DFT results

[r2SCAN] Co2SbTe (space group P-6m2): mass density = 8.34 g/cm^3, signed distance to the hull of all other phases (positive above) = 114 meV per atom, E_coh per atom = 3.59 eV per atom, DOS at the Fermi level = 0.52 per eV per atom
[r2SCAN] AlFeU (space group Amm2): mass density = 10.2 g/cm^3
[r2SCAN] MnNi3Ga (space group I4/m): mass density = 8.62 g/cm^3, E_coh per atom = 4.32 eV per atom, DOS at the Fermi level = 0.469 per eV per atom
[r2SCAN] VZrB4 (space group P6/mmm), 1 + 1 superlattice: mass density = 5.709 g/cm^3, mean nearest-neighbor separation = 1.992 angstrom, lattice constant a = 3.076 angstrom, c-axis length = 6.583 angstrom, average distance from Zr to its 12 nearest neighbors = 2.527 angstrom, average distance from V to its 12 nearest neighbors = 2.320 angstrom
[r2SCAN+rVV10] non-crystalline Ge44Si22Se34 (remark: a learned potential made the glass): ρ = 4.39 g/cm^3
[r2SCAN] BeCsPO3F2 (space group P213): mass density = 3.44 g/cm^3, signed distance to the hull of all other phases (positive above) = -13 meV per atom, E_coh per atom = 5.16 eV per atom
[PBEsol] Ni4Co4N (space group I4/mmm), 1 + 1 superlattice: mass density = 8.991 g/cm^3, mean nearest-neighbor separation = 1.988 angstrom, lattice constant a = 4.987 angstrom, c-axis length = 7.196 angstrom, average distance from Co to the nearest atom = 1.834 angstrom, average distance from Ni to the nearest atom = 2.180 angstrom
[r2SCAN] YbMo6S8 (space group R-3): mass density = 6.06 g/cm^3, signed distance to the hull of all other phases (positive above) = -27 meV per atom, E_coh per atom = 5.00 eV per atom, DOS at the Fermi level = 0.79 per eV per atom
[r2SCAN] PtPdTe4 (space group Pca21): mass density = 9.149 g/cm^3, mean nearest-neighbor separation = 2.737 angstrom, lattice constant a = 6.673 angstrom, unit-cell edge length b = 13.29 angstrom, c-axis length = 6.648 angstrom, mean bond length between the Te site and its 4 nearest neighbours = 2.819 angstrom
[r2SCAN] RbNdTa2O6 (space group P1): mass density = 7.32 g/cm^3, signed distance to the hull of all other phases (positive above) = 86 meV per atom, DOS at the Fermi level = 0.08 per eV per atom
[r2SCAN] Ga3AuLa (space group I-4m2): mass density = 8.92 g/cm^3
[r2SCAN+D3(BJ)] C6H2Cl2N2O (space group P212121): mass density = 1.834 g/cm^3, mean nearest-neighbor separation = 1.316 angstrom, lattice constant a = 3.908 angstrom, unit-cell edge length b = 6.524 angstrom, c-axis length = 26.84 angstrom, average distance from the Cl site to its first coordination shell = 1.710 angstrom